When ordered CdS0.4Se0.6 (space group R3m, no. 160) (+0.5% biaxial strain parallel to (0001)) is calculated with Stillinger-Weber (force field), the lowest optical phonon frequency at Γ (imaginary shown as negative) is 44.46 1/cm. We ran WC on Sn2NaCsSb2 (space group P-3m1, no. 164) (remark: doubtful) and found that its lowest optical phonon frequency at Γ (imaginary shown as negative) is 28.93 1/cm. When InPO4 (space group Cmcm, no. 63) (in the BiPO4 lattice) is calculated with r2SCAN+D3(BJ), the lowest optical phonon frequency at Γ (imaginary shown as negative) is -36.03 1/cm, the direction-averaged optical dielectric constant is 3.575 and the directionally averaged long-wavelength refractive index is 1.891. In experiments on unstrained InPO4 (orthorhombic, Cmcm), the refractive index is 1.623 (greatest principal value). When ordered Pd5Zn0.5Hg0.5 (space group C2/m, no. 12) is calculated with r²SCAN, the lowest optical phonon frequency at Γ (imaginary shown as negative) is 79.35 1/cm. When TaInO4 (space group Cmmm, no. 65) is calculated with GGA-PBEsol, the lowest optical phonon frequency at Γ (imaginary shown as negative) is 38.55 1/cm, the direction-averaged optical dielectric constant is 5.057 and the directionally averaged long-wavelength refractive index is 2.249. When CaWO4 (space group I41/a) (+1.12% shear strain between [110] and [001]) is calculated with HISS, the lowest optical phonon frequency at Γ (imaginary shown as negative) is 85.73 1/cm. We ran GGA-PBEsol on V2SbS (space group R3m) and found that its lowest optical phonon frequency at Γ (imaginary shown as negative) is 124.0 1/cm. When ordered AlP0.25Sb0.75 (space group P3m1, no. 156) is calculated with GGA-PBEsol, the lowest optical phonon frequency at Γ (imaginary shown as negative) is 40.02 1/cm. We ran r²SCAN on L12 Pd3V ([111] axis strained uniaxially by +1.5%) (remark: not the ground state) and found that its lowest optical phonon frequency at Γ (imaginary shown as negative) is 125.3 1/cm. When Mn2W (space group Fd-3m, no. 227) is calculated with r²SCAN, the lowest optical phonon frequency at Γ (imaginary shown as negative) is 108.7 1/cm. We ran GGA-PBEsol on ordered InP0.6As0.4 (space group C2, no. 5) and found that its lowest optical phonon frequency at Γ (imaginary shown as negative) is 63.25 1/cm. When Pt2Nb (space group Immm, no. 71) (ε_biax = +1.6% in the (001) plane, all other strains zero) is calculated with r²SCAN, the lowest optical phonon frequency at Γ (imaginary shown as negative) is 95.23 1/cm. We ran GGA-PBEsol on Rb3KCl4F4 (space group Amm2, no. 38) and found that its lowest optical phonon frequency at Γ (imaginary shown as negative) is 48.24 1/cm. When ZnGeN2 (space group R-3m, no. 166) is calculated with PET-OMAD-S+D3(BJ) (machine-learned potential), the lowest optical phonon frequency at Γ (imaginary shown as negative) is 114.5 1/cm. When AlInAsP (space group P2221, no. 17) is calculated with GGA-PBEsol, the lowest optical phonon frequency at Γ (imaginary shown as negative) is 55.52 1/cm. When V6Pd2CuAu (space group Amm2) (-3% uniaxial strain along [001], other dimensions held) is calculated with r²SCAN, the lowest optical phonon frequency at Γ (imaginary shown as negative) is 71.55 1/cm. When pyrite-type PdSe2 (under 4 GPa) is calculated with PET-OMAD-S (machine-learned potential), the lowest optical phonon frequency at Γ (imaginary shown as negative) is 51.20 1/cm. We ran GGA-PBEsol on Ru3Al2Sn (space group P-3m1) and found that its lowest optical phonon frequency at Γ (imaginary shown as negative) is 142.1 1/cm. We ran r²SCAN on NiFe2Re (space group P4/mmm, no. 123) (under 2.5 GPa) and found that its lowest optical phonon frequency at Γ (imaginary shown as negative) is 163.7 1/cm. We ran MACE-MPA-0 (machine-learned potential) on Pt7Co2 (space group Fmmm, no. 69) and found that its lowest optical phonon frequency at Γ (imaginary shown as negative) is 74.74 1/cm. When Na3InP2 (space group Ibam) (-3% biaxial strain in the (001) plane, other dimensions held) is calculated with GGA-PBEsol, the lowest optical phonon frequency at Γ (imaginary shown as negative) is 39.08 1/cm. We ran GGA-PBEsol on TiNbMoZn (space group P4mm) and found that its lowest optical phonon frequency at Γ (imaginary shown as negative) is 143.9 1/cm, its phonon-induced electrical resistivity parallel to the basal plane at 300 K is 36.55 uOhm cm, its c-axis ρe-ph at 300 K is 41.01 uOhm cm, its EPC constant λ is 0.647 and its mean free path le of conduction electrons at 300 K is 3.396 nm. When HfTa2Mo (space group P4/mmm) is calculated with PET-MAD-S 1.6 (machine-learned potential), the lowest optical phonon frequency at Γ (imaginary shown as negative) is 103.4 1/cm. We ran GGA-PBEsol on Ta2O5 (space group Cmmm, no. 65) (shear strain of +3% between the [001] and [100] directions) and found that its lowest optical phonon frequency at Γ (imaginary shown as negative) is 11.11 1/cm, its direction-averaged optical dielectric constant is 5.520 and its directionally averaged long-wavelength refractive index is 2.349. In the lab, unstrained Ta2O5 (phase not stated) shows an electronic permittivity of 4.84 (from refractive index squared) and a refractive index of 2.28 (at 400 nm). When TiIrCu (space group Cmcm) is calculated with GGA-PBEsol, the lowest optical phonon frequency at Γ (imaginary shown as negative) is 17.80 1/cm. When InCdRbBr6 (space group P312, no. 149) (in the RbCdInCl6 lattice) is calculated with r²SCAN, the lowest optical phonon frequency at Γ (imaginary shown as negative) is 30.15 1/cm, the direction-averaged optical dielectric constant is 3.319, the directionally averaged long-wavelength refractive index is 1.822 and the birefringence Δn (ne − no) is -0.110. We ran r²SCAN on AlIn2Sc2N5 (space group R3m, no. 160) (in the Sc2Ga2AlN5 lattice) and found that its lowest optical phonon frequency at Γ (imaginary shown as negative) is 111.0 1/cm, its direction-averaged optical dielectric constant is 7.162, its directionally averaged long-wavelength refractive index is 2.676 and its birefringence Δn (ne − no) is -0.060. We ran r2SCAN+D3(BJ) on BCl (space group P42/nmc, no. 137) (under 2 GPa) and found that its lowest optical phonon frequency at Γ (imaginary shown as negative) is 26.10 1/cm. When WTiTa (space group Imma, no. 74) is calculated with EAM (force field), the lowest optical phonon frequency at Γ (imaginary shown as negative) is -86.58 1/cm. We ran PET-MAD-S 1.6 (machine-learned potential) on Pd8V3Nb (space group C2/m, no. 12) and found that its lowest optical phonon frequency at Γ (imaginary shown as negative) is 100.1 1/cm. When CsBeP (space group P4/nmm) is calculated with r²SCAN, the lowest optical phonon frequency at Γ (imaginary shown as negative) is 55.35 1/cm, the mean phonon thermal conductivity κph at a temperature of 300 K is 6.113 W/(m·K), the phonon thermal conductivity perpendicular to the c-axis at 300 K is 9.020 W/(m·K), the c-axis lattice thermal conductivity at 300 K is 0.299 W/(m·K) and the isotopically pure lattice thermal conductivity κ_pure at 300 K, averaged over x, y and z is 6.113 W/(m·K). When gamma-InSe (space group R3m) is calculated with PBEsol+D3(BJ), the lowest optical phonon frequency at Γ (imaginary shown as negative) is 37.48 1/cm.